Simulation summary

1. Bi3GaS3Te3 in Pm, No. 6: HSE06 hybrid DFT computed minimum direct band gap 1.232 eV, median photon energy of the optical transitions 3.535 eV